Simulation summary

compound  space group  system  functional  B0 [GPa]  lab value
InBiTeSe  No. 160  1 + 1 superlattice  BLYP  20  -
CaYAg2Ga4  No. 38  -  r²SCAN  75  -
La2MgNi2  No. 127  -  r²SCAN  57  -
Rb2Ca2AsSb  P4mm  -  PBEsol  20  -
Ca(BF4)2  P4/nnc  -  r²SCAN  25  -
K2GeSe3  P-1  -  r²SCAN+rVV10  18  -
Mg8Co  No. 139  -  r²SCAN  42  -
B2 FeAl  -  -  revPBE+D3  195  bulk modulus 138 GPa (298 K, isothermal)
Sc2RhIn  No. 123  -  r²SCAN  94  -
Sc4CPS2  P2/m  -  r²SCAN  115  -
Ti4Tc3Pt  No. 47  -  r²SCAN  217  -
Rb2CdGeTe4  No. 121  -  PBEsol  18  -